formula, space group, case, theory, remark, result, measured
intermetallic VPd6In, No. 123, -, PBEsol+DMFT, -, Sommerfeld coefficient γ 31.528 mJ/(mol K²), -
intermetallic HfCuAl, No. 187, -, DFT-r2SCAN, -, E above hull 58 meV/atom; cohesive energy 5.00 eV/atom; DOS at EF 0.47 per eV per atom; unrenormalised electronic heat capacity coefficient 3.30 mJ/(mol K²); mass density 9.14 g/cm^3; ΔEf with SOC -0.382 eV/atom, -
Hf2FeZn, P4/mmm, -, DFT-r2SCAN, -, E above hull 69 meV/atom; cohesive energy 4.88 eV/atom; DOS at EF 0.50 per eV per atom; unrenormalised electronic heat capacity coefficient 4.72 mJ/(mol K²); mass density 11.76 g/cm^3; ΔEf with SOC -0.171 eV/atom, -
SrYCuS3, P21/m, -, DFT-r2SCAN, -, "constant-volume heat capacity (Cv, 50 K) 40.2 J/(mol K); constant-volume heat capacity (Cv, 100 K) 90.0 J/(mol K); constant-volume heat capacity (Cv, 200 K) 128.4 J/(mol K); constant-volume heat capacity (Cv, 298 K) 139.2 J/(mol K); constant-volume heat capacity (Cv, 600 K) 147.0 J/(mol K); constant-volume heat capacity (Cv, 1000 K) 148.8 J/(mol K)", -
intermetallic Pd2AlSn3, No. 224, -, DFT-PBEsol, -, αV/3 (300 K) 13.41 ×10⁻⁶ K⁻¹; mean Gruneisen parameter ⟨γ⟩ (300 K) 2.050; CP(T = 300 K) 149.34 J/(mol K); S(298.15 K) 235.56 J/(mol K), -
L10 AuPd, -, -, DFT-r2SCAN, -, E above hull 16 meV/atom; cohesive energy 3.86 eV/atom; DOS at EF 0.48 per eV per atom; unrenormalised electronic heat capacity coefficient 2.26 mJ/(mol K²); mass density 15.59 g/cm^3; ΔEf with SOC -0.105 eV/atom, -
hafnium tungsten vanadium nitride HfW4VN6, No. 156, on the lattice of HfTi4VN6, PBEsol+DMFT, -, Sommerfeld coefficient γ 17.95 mJ/(mol K²), -
γ′-Ni4N, -, -, PBEsol+DMFT, -, Sommerfeld coefficient γ 28.400 mJ/(mol K²), -
Sc6GeSe5, No. 12, -, DFT-r2SCAN, -, E above hull 0.0 meV/atom; cohesive energy 5.11 eV/atom; DOS at EF 0.51 per eV per atom; unrenormalised electronic heat capacity coefficient 14.3 mJ/(mol K²); mass density 4.96 g/cm^3, -
hafnium manganese selenide Hf6MnSe2, No. 189, -, DFT-r2SCAN, -, E above hull 111 meV/atom; cohesive energy 5.70 eV/atom; DOS at EF 0.52 per eV per atom; unrenormalised electronic heat capacity coefficient 10.98 mJ/(mol K²); mass density 12.54 g/cm^3; ΔEf with SOC -0.543 eV/atom, -
Ir5In2Sn5, I4mm, -, DFT-r2SCAN, -, E above hull 29 meV/atom; cohesive energy 4.99 eV/atom; DOS at EF 0.54 per eV per atom; unrenormalised electronic heat capacity coefficient 15.4 mJ/(mol K²); mass density 12.4 g/cm^3; ΔEf with SOC -0.244 eV/atom, -
Co2AuCu2In, P3m1, -, PBEsol+DMFT, -, Sommerfeld coefficient γ 49.848 mJ/(mol K²), -
intermetallic IrCo2Pt, No. 166, -, PBEsol+DMFT, -, Sommerfeld coefficient γ 45.84 mJ/(mol K²), -
hafnium vanadium antimonide Hf6VSb2, No. 189, at 6 GPa, PBEsol+DMFT, -, Sommerfeld coefficient γ 16.632 mJ/(mol K²), -
Na4AsO5H, No. 62, -, DFT-r2SCAN, -, "constant-volume heat capacity (Cv, 50 K) 42 J/(mol K); constant-volume heat capacity (Cv, 100 K) 108 J/(mol K); constant-volume heat capacity (Cv, 200 K) 178 J/(mol K); constant-volume heat capacity (Cv, 298 K) 211 J/(mol K); constant-volume heat capacity (Cv, 600 K) 248 J/(mol K); constant-volume heat capacity (Cv, 1000 K) 260 J/(mol K)", -
gold indium sulfide AuIn4S3, No. 59, -, r2SCAN+rVV10, -, E above hull 122 meV/atom; cohesive energy 3.43 eV/atom; DOS at EF 0.22 per eV per atom; unrenormalised electronic heat capacity coefficient 4.08 mJ/(mol K²); mass density 6.44 g/cm^3; ΔEf with SOC -0.475 eV/atom, -
MgSiO3, C2/m, -, "r2SCAN, harmonic, at constant volume", -, r²SCAN-calculated harmonic lattice heat capacity Cv at 298 K 80.5 J/(mol K), MgSiO3 (pyroxene): heat capacity = 19.62 cal/(mol K) (300 K)
A15 IrCr3, -, at 15 GPa, PBEsol+DMFT, -, Sommerfeld coefficient γ 19.568 mJ/(mol K²), -
orthorhombic perovskite GaYO3, -, -, DFT-r2SCAN, -, "constant-volume heat capacity (Cv, 50 K) 11.0 J/(mol K); constant-volume heat capacity (Cv, 100 K) 36.5 J/(mol K); constant-volume heat capacity (Cv, 200 K) 77.0 J/(mol K); constant-volume heat capacity (Cv, 298 K) 97.5 J/(mol K); constant-volume heat capacity (Cv, 600 K) 116.5 J/(mol K); constant-volume heat capacity (Cv, 1000 K) 121.5 J/(mol K)", -
intermetallic Y2CoRuZn, No. 44, -, DFT-r2SCAN, -, E above hull 42 meV/atom; cohesive energy 4.43 eV/atom; DOS at EF 0.66 per eV per atom; unrenormalised electronic heat capacity coefficient 7.80 mJ/(mol K²); mass density 6.93 g/cm^3, -
intermetallic DyNi4Au, No. 216, -, DFT-r2SCAN, -, E above hull 22 meV/atom; DOS at EF 0.82 per eV per atom; unrenormalised electronic heat capacity coefficient 11.58 mJ/(mol K²); mass density 11.97 g/cm^3; μ_net without 4f moments 1.37 μB per formula unit; ΔEf with SOC -0.375 eV/atom, -
Au10In3 with Bi on 3 of 6 In sites, -, -, DFT-r2SCAN, it fails the test of stability, volume change relative to the constituent elements -4.88 %; formation enthalpy -0.0434 eV/atom; energy relative to competing phases 0.023 eV/atom, -
lanthanum indium nitride La2In3N5, No. 31, -, "PET-MAD, harmonic, at constant volume, on a structure that the potential relaxed and DFT didn't", -, harmonic phonon heat capacity at 298 K calculated with a machine-learned potential 206 J/(mol K), -
cobalt lithium cadmium silicide Co6Li2CdSi3, No. 65, -, PBEsol+DMFT, -, Sommerfeld coefficient γ 15.66 mJ/(mol K²), -